Computed values

LiMg(SO4)F (P-1)
functional: r²SCAN
effective electron mass at 25° to the [1−10] direction: 0.54 m0
m_e* perpendicular to that axis: 0.58 m0

ZnMo2O7 (P21)
functional: r²SCAN
effective mass of electrons at an angle of 2° to the normal of the ab plane: 2.4 m0
m_e* at 2° from a: 6.9 m0
electron effective mass along b: 16 m0

TlCr2RhO8 (P-3m1)
functional: r²SCAN
in-plane electron effective mass m*_ab: 1.1 m0

Sr11Ru4O24 (I4_1/a)
functional: r²SCAN
in-plane electron effective mass m*_ab: 17 m0
electron effective mass along c: 12 m0

Rb2CuCdF6 (P4/mmm)
functional: r²SCAN
in-plane electron effective mass m*_ab: 20 m0
electron effective mass along c: 31 m0

RbSrHoBr6 (P-31c)
functional: r2SCAN+rVV10
in-plane electron effective mass m*_ab: 3.8 m0
electron effective mass along c: 16 m0

FeGeOSe (Pca2_1)
functional: r²SCAN
electron effective mass along b: 2.1 m0
conduction-band effective mass along a: 2.3 m0
electron effective mass along c: 2.9 m0

KLiSiP2 (C2/m)
functional: r²SCAN
electron effective mass along b: 0.12 m0
effective mass of electrons at an angle of 8° to the normal of the ab plane: 1.4 m0
m_e* at 8° from a: 5.7 m0

Ba6Te3SeS2 (C2/m)
functional: r2SCAN+rVV10
effective mass of electrons at an angle of 4° to the normal of the ab plane: 0.43 m0
m_e* perpendicular to that axis: 0.41 m0

CsBiCr2O8 (C2/m)
functional: r²SCAN
electron effective mass along b: 0.70 m0
conduction-band effective mass along a: 1.3 m0

Mn2GeSe4 olivine
functional: r²SCAN
electron effective mass along b: 0.60 m0
electron effective mass along c: 0.81 m0
conduction-band effective mass along a: 1.1 m0

SmB3O6 (C2/c)
functional: r²SCAN
electron effective mass along b: 1.4 m0
m_e* (15° from [001]): 2.3 m0
electron mass in a direction 15° away from the perpendicular to the b–c plane: 8.3 m0

Li2CuW2O8 (P-1)
functional: r²SCAN
effective electron mass at 6° to the [10−1] direction: 3.0 m0
effective mass of electrons at an angle of 12° to the crystallographic b axis: 18 m0

Na4Cr3NpS8 (R-3m)
functional: r²SCAN
in-plane electron effective mass m*_ab: 0.68 m0

Eu(CO3)F (C2)
functional: r²SCAN
electron effective mass along c: 18 m0

BaPb2Se3 (Immm)
functional: r2SCAN+rVV10
electron effective mass along b: 0.10 m0
conduction-band effective mass along a: 0.69 m0
electron effective mass along c: 1.1 m0

Rb2NaFeO4 (C2)
functional: r2SCAN+U
m_e* at 15° from a: 13 m0
effective mass of electrons at an angle of 15° to the normal of the ab plane: 28 m0
electron effective mass along b: 28 m0

TlBiVCl6 (P-31c)
functional: r2SCAN+U+rVV10
in-plane electron effective mass m*_ab: 2.6 m0
electron effective mass along c: 2.8 m0

Sr11Os4O24 (C2/c)
functional: r²SCAN
electron effective mass along b: 8.0 m0
effective mass of electrons at an angle of 4° to the normal of the ab plane: 8.4 m0
m_e* at 4° from a: 13 m0

CoInCl6 (C2)
functional: r2SCAN+U+rVV10
effective electron mass at 8° to the [101] direction: 2.0 m0
electron effective mass along b: 5.8 m0
effective electron mass at 7° to the [10−1] direction: 18 m0

Cs3YNp2Se6 (C2/m)
functional: r2SCAN+rVV10
electron effective mass along b: 0.34 m0
electron mass in a direction 6° away from the perpendicular to the b–c plane: 0.46 m0
m_e* (6° from [001]): 0.62 m0

Cs2Cu3TiF12 (P2_1/c)
functional: r²SCAN
electron effective mass along b: 6.9 m0
electron effective mass along c: 10 m0

K2NaAsCl6 (R-3)
functional: r2SCAN+rVV10
in-plane electron effective mass m*_ab: 1.0 m0
electron effective mass along c: 0.72 m0

Ca3Fe2Re2O12 (P1)
functional: r2SCAN+U
electron effective mass m* parallel to the reciprocal axis b*: 1.3 m0
conduction-band effective mass along a: 16 m0
electron effective mass along c: 42 m0